DFT results

crystal	symmetry	theory	lowest optical phonon at the zone centre (negative if imaginary) [cm⁻¹]
Ga7P3Bi3Sb	R3m	SevenNet-l3i5 (machine-learned potential)	20.50